DFT (r2SCAN) gives Li2CrMn2As3 [R-3m] a conventional cell volume (hexagonal axes, Z = 3) of 419.5 Å³. HSE06+D3 gives CdClI [P21/m] a conventional cell volume (6 atoms) of 195.6 Å³. r2SCAN+rVV10 predicts that La3Ni4 [Cmcm] has a conventional cell volume of 551.3 Å³ and a number of atoms in the cell of 28. PET-OMAD-S (machine-learned potential) gives Ca6Mg2C [Fm-3m] a conventional cell volume of 1113 Å³ and a number of formula units Z of 4.